First-principles data

Calculations on orthorhombic cesium zirconate (Cs2ZrO3) [Cmcm] (temperature: 300) with self-consistent phonons (a learned potential corrected by r2SCAN, on DFT's structure as the potential relaxed it when warm) yield a lowest temperature of dynamical stability from SCPH with an r2SCAN-corrected MLIP of 0.0 K.

With self-consistent phonons (a learned potential corrected by r2SCAN, on DFT's structure as the potential relaxed it when warm), we obtain for cubic cesium hexafluorosilicate (Cs2SiF6) [Fm-3m] (temperature: 300) a lowest temperature of dynamical stability from SCPH with an r2SCAN-corrected MLIP of 0.0 K.